Calculated properties

Sr$_2$Cu$_2$CoO$_2$Se$_2$ in I4/mmm, (105) facet by HSE06, as a correction to r2SCAN+rVV10 => surface ionisation energy calculated with HSE06 4.51 eV, surface HSE06 electron affinity 2.19 eV
H6Si2C2O3 in P321, (0001) surface by HSE06, as a correction to r2SCAN+rVV10 => surface ionisation energy calculated with HSE06 7.63 eV, HSE06 electron affinity of the most stable surface 0.94 eV